At the r2SCAN+rVV10 level, SrCaNi3 (space group P3m1) shows a shear modulus of 20.5 GPa, a Young's modulus of 53.2 GPa, a Poisson ratio of 0.30, a density of 4.33 g/cm³, a hydrostatic bulk modulus of 38.6 GPa and a universal anisotropy index of 5.7.
According to DFT-r2SCAN, Y₃FeSe (space group P2₁/m, No. 11) has a shear modulus of 28.4 GPa, a Young's modulus of 72.5 GPa, a Poisson ratio of 0.28, a density of 5.33 g/cm³, a hydrostatic bulk modulus of 51.5 GPa and a universal anisotropy index of 1.3.
According to DFT-r2SCAN, LaOCl (space group R-3m, No. 166) has a shear modulus of 13 GPa and a Young's modulus of 33 GPa.
At the DFT-r2SCAN level, Sr2Ir2Sn (space group C2/c) shows a shear modulus of 36.1 GPa, a Young's modulus of 93.8 GPa, a Poisson ratio of 0.30, a density of 9.09 g/cm³, a hydrostatic bulk modulus of 75.2 GPa and a universal anisotropy index of 0.33.